CrFePd6 (P4/mmm) was studied in DFT (r2SCAN), where its E_form equals -0.14 eV per atom.